orthorhombic ordered Ta₀.₅Nb₀.₅ in Cmmm, partner: MgO(001), face: (1 1 0) by r2SCAN+rVV10 → adhesion energy per unit area on MgO(001) at the r²SCAN+rVV10 level 1.80 J/m2, wetting ratio with the (001) surface of MgO calculated using r2SCAN with rVV10 nonlocal correlation 0.30